Calculated properties

compound; space group; functional; volume of the conventional unit cell [Å³]; number of formula units Z
F2Mg; P3121; PET-OMat-S (machine-learned potential); 201.5; 3